Calculated properties

With DFT-r2SCAN, we obtain for Ru2AcB2 (space group Fddd) an avg. Im ε_inter for λ from 800 to 2500 nm of 27.
With DFT-r2SCAN, we obtain for ZnRuSi4 (space group I4/mcm) an avg. Im ε_inter for λ from 800 to 2500 nm of 10.
With DFT-r2SCAN, we obtain for TiCu3Te2S2 (space group Cmm2) an avg. Im ε_inter for λ from 800 to 2500 nm of 3.4.
With DFT-r2SCAN, we obtain for ZnLaAsN (space group P6_3mc) an avg. Im ε_inter for λ from 800 to 2500 nm of 15.